Within HSE06 hybrid DFT, α-PbO2-type GeO₂ is found to have a cell volume (Z = 4) of 109.1 Å³.